Simulation summary

HfCo₆Si₄ (No. 187) was studied in DFT (r2SCAN), where its energy above the convex hull equals 9 meV per atom, its cohesion energy equals 5.36 eV atom⁻¹, its density of states at the Fermi level equals 0.39 per eV per atom, its bare Sommerfeld coefficient equals 10.1 mJ/(mol K²), its calculated density equals 8.36 g cm⁻³ and its formation enthalpy with spin-orbit coupling equals -0.503 eV atom⁻¹.

Nb2CS MAX phase (P63/mmc) was studied in DFT (r2SCAN), where its energy above the convex hull equals 18 meV per atom, its cohesion energy equals 6.80 eV atom⁻¹, its density of states at the Fermi level equals 0.44 per eV per atom, its bare Sommerfeld coefficient equals 4.12 mJ/(mol K²) and its calculated density equals 6.91 g cm⁻³.